{"formula": "Ca₂HfO₄", "sg": "Pbca", "xc": "r2SCAN", "cell volume V (28 atoms) [Å³]": 384.2, "volume per atom [Å³]": 13.72}
{"formula": "TiPtGe", "sg": "P63/mmc", "xc": "r2SCAN", "unit cell volume (Z = 2) [Å³]": 92.19}
{"formula": "IrPt₄Pd₃", "sg": "I4/mmm", "xc": "r2SCAN", "volume of the conventional unit cell (Z = 2) [Å³]": 239.4, "volume per atom [Å³]": 14.96}
{"formula": "Fe₂Co₃Si", "sg": "P-3m1", "xc": "HSE06", "unit cell volume (6 atoms) [Å³]": 68.01}
{"formula": "BiIn₂SbTe₆", "sg": "Pm", "xc": "r2SCAN+D3(BJ)", "cell volume (Z = 1) [Å³]": 326.6, "volume per atom [Å³]": 32.66}
{"formula": "RDA (RbH₂AsO₄)", "sg": "I-42d", "xc": "r2SCAN", "volume of the conventional unit cell [Å³]": 448.3, "number of formula units Z": 4}
{"formula": "YAl₂", "sg": "Fd-3m", "xc": "LAK", "volume of the unit cell [Å³]": 491.5, "number of atoms in the cell": 24}
{"formula": "LaBr₂", "sg": "R3m", "xc": "optB88-vdW", "volume of the conventional unit cell (hexagonal axes) [Å³]": 302.5, "number of atoms in the cell": 9, "volume per atom [Å³]": 33.61}
{"formula": "In₃Na₅O₄", "sg": "C2/m", "xc": "PBEsol", "conventional cell volume [Å³]": 413.2, "number of formula units Z": 2}
{"formula": "Rb₃Na₃As₂", "sg": "R-3m", "xc": "OFR2", "unit cell volume (hexagonal axes) [Å³]": 868.7, "number of formula units Z": 3}
{"formula": "YAuO₂", "sg": "P6₃/mmc", "xc": "HSE06", "unit cell volume (8 atoms) [Å³]": 131.8}
{"formula": "Ni₅ZnAl₂", "sg": "I4/mmm", "xc": "r2SCAN", "unit cell volume [Å³]": 181.1, "number of formula units Z": 2}
{"formula": "Fr₂Tl₂Pb", "sg": "C2/c", "xc": "r2SCAN", "unit-cell volume (20 atoms) [Å³]": 951.4}
{"formula": "CaLa₅", "sg": "P-62m", "xc": "r2SCAN", "unit cell volume [Å³]": 232.3, "number of formula units Z": 1}
{"formula": "BiSbAs₂", "sg": "R3m", "xc": "r2SCAN+rVV10", "unit cell volume (hexagonal axes) [Å³]": 338.8, "number of atoms in the cell": 12, "volume per atom [Å³]": 28.23}
{"formula": "NbSi", "sg": "Cmmm", "xc": "PBE", "volume of the unit cell [Å³]": 63.82, "number of atoms in the cell": 4}